Calculated properties

rocksalt vanadium monoxide / optB88-vdW / volume of the conventional unit cell (Z = 4) 75.76 Å³
In3Sn in #221 / PET-OMat-S (machine-learned potential) / volume of the conventional unit cell (4 atoms) 110.6 Å³